Calculated properties

| crystal | space group | system | experiment | method | result |
|---|---|---|---|---|---|
| TiO2 | Pna21 | - | TiO2 (rutile, P42/mnm): static permittivity = 100 (298 K) | PBEsol | static dielectric constant 7.2 |
| Sr2Cu4AuSb3 | P-4m2 | - | - | r²SCAN | L* 72; a* (CIELAB colour) 7; yellowness (b*) 0.00; chroma (C*<sub>ab</sub>) 7 |
| Cd<sub>3</sub>ZnS<sub>4</sub> | P-43m | neutral V<sub>S</sub> defect, S-rich conditions | - | r²SCAN | ΔE<sub>f</sub> 2.76 eV |
| Ge<sub>7</sub>Si<sub>6</sub>C | R3m | - | - | r²SCAN | E<sub>f</sub> 0.18 eV per atom |